Calculated properties

CdPdSb [F-43m, #216] was studied in r2SCAN+rVV10, where its net moment equals 0.00 μB per atom.
Within DFT (r2SCAN), Sc4S5 [I4/m] is found to have a least plasma energy over polarisations of 3.39 eV, a share of sunlight that a flat surface absorbs of 59 % and a transmittance of daylight through a film 200 nm thick of 20 %.
Within DFT (r2SCAN), GaCu<sub>2</sub>Sr [R-3m, #166] is found to have a least plasma energy over polarisations of 2.47 eV, a share of sunlight that a flat surface absorbs of 33 %, a plasmonic quality −ε1/ε2 at 800 nm of 1.16, a reflectance at 800 nm of 78 %, a transmittance of daylight through a film 10 nm thick of 53 % and a contrast of the reflectance between polarisations at 800 nm of 21 points.
Zn<sub>2</sub>MgN<sub>2</sub> [P-3m1, #164] was studied in DFT (r2SCAN), where its hole mass in the heaviest direction equals 2.98 mₑ, its holes' distance to the next band at their edge equals 0.00 eV, its electrons' least distance to the next band, among the states near their edge equals 3.01 eV, its holes' least distance to the next band, among the states near their edge equals 0.00 eV, its distance from the electrons' edge to the other spin's equals 0.00 eV and its distance from the holes' edge to the other spin's equals 0.00 eV.